Simulation summary

According to r²SCAN, ZrB in Pnma has a mean interband ε2 from 800 to 2500 nm of 15.
At the r2SCAN+U level, InUI₆ (indium uranium iodide) in R3̄, No. 148 shows a volume of 42.2 Å³ per atom.
At the r2SCAN+U level, Ag₂CrH₂F₈ in C2/m, No. 12 shows a states at the Fermi level of 0.26 per eV per atom.
At the r²SCAN level, NaCu₂VS₄ (sodium copper vanadium sulfide) in P4̄2m, No. 111 shows a density of 2.77 g/cm³, an energy above competing phases of 16 meV/atom and a cohesive energy of 4.05 eV/atom.
At the r2SCAN, against HSE06's band edges level, sodium at an interstitial site in Hf₃SiO₈ in P4̄3m, No. 215 shows a defect's donor level, below the conduction-band bottom of 0.83 eV and a defect's deepest level, from the nearer band edge of 0.83 eV.
According to r²SCAN, scandium arsenate (ScAsO₄) in Pbcn, No. 60 has a density of 4.750 g/cm³, a mean distance to the nearest neighbour of 1.778 Å, a lattice constant a of 4.710 Å, a lattice constant b of 11.08 Å, a lattice constant c of 4.928 Å and a mean distance from Sc to its 8 nearest neighbours of 2.266 Å.
According to r2SCAN+rVV10, Y₃MnTe (yttrium manganese telluride) in P2₁/m, No. 11 has a bulk modulus of 57 GPa.
According to r²SCAN, MnPdRhO6 in P-31c has a nearest neighbours (Mn–O) of 1.93 Å, a nearest neighbours (Rh–O) of 1.97 Å and a nearest neighbours (Pd–O) of 1.99 Å.
At the r²SCAN level, TmRh₂Si₂ (thulium rhodium silicide) in I4/mmm, No. 139 shows a reflectance (450 nm) of 44 %, a reflectance (550 nm) of 55 %, a reflectance (633 nm) of 58 % and a reflectance (650 nm) of 59 %.
According to r2SCAN+rVV10, Cu₂Nb₃S₆ (copper niobium sulfide) in P3m1, No. 156 has a mean Bader basin volume (Cu) of 12.5 Å³, a mean Bader basin volume (Nb) of 13.1 Å³ and a mean Bader basin volume (S) of 21.0 Å³.
According to r²SCAN, bromine at an interstitial site in La₂ZnO₄ (lanthanum zinc oxide) in Pnma, No. 62 (remark: with the framework broken) has a binding energy of one added Br atom of -0.88 eV.
According to r2SCAN0, InGaSSe in R3m has a theoretical smallest direct gap of 2.459 eV.
According to r2SCAN+rVV10, AgCuAl2Te4 in I-42m has a highest phonon frequency of 356 cm-1, a highest longitudinal phonon frequency at gamma of 356 cm-1, a mean phonon frequency of 151 cm-1, a Debye temperature of the mean phonon frequency of 291 K, a widest phonon gap of 92 cm-1 and a zero point energy of 28.2 meV/atom.
According to r²SCAN, the Mg-Rh-Sn compound Mg₃Rh₂Sn₂ in R3̄m, No. 166 has a plasma frequency of 5.50 eV, a rms Fermi velocity of 8.14 ×10⁵ m/s, a resistivity times mean free path of 13.9 ×10⁻¹⁶ Ω m², a lowest plasma frequency of 2.06 eV, a highest plasma frequency of 6.57 eV and a resistivity times mean free path along best axis of 9.88 ×10⁻¹⁶ Ω m².
At the HSE06 level, Ga on Si's site next to S on Si's site in diamond cubic Si in Fd-3m shows a binding energy (positive if they attract) (Fermi level at the valence band's top) of 1.52 eV, a binding energy (positive if they attract) (Fermi level at mid-gap) of 1.49 eV, a binding energy (positive if they attract) (Fermi level at the conduction band's bottom) of 0.86 eV and a binding energy (positive if they attract) (between neutral defects) of 2.00 eV.
At the HSE06 level, TmAgSi (thulium silver silicide) in P6̄2m, No. 189 shows a undoped conductivity over relaxation time (a, 300 K) of 24 ×10¹⁸ per Ω m s, a undoped conductivity over relaxation time (a, 600 K) of 26 ×10¹⁸ per Ω m s, a undoped conductivity over relaxation time (a, 900 K) of 30 ×10¹⁸ per Ω m s, a undoped conductivity over relaxation time (c, 300 K) of 77 ×10¹⁸ per Ω m s, a undoped conductivity over relaxation time (c, 600 K) of 83 ×10¹⁸ per Ω m s and a undoped conductivity over relaxation time (c, 900 K) of 91 ×10¹⁸ per Ω m s.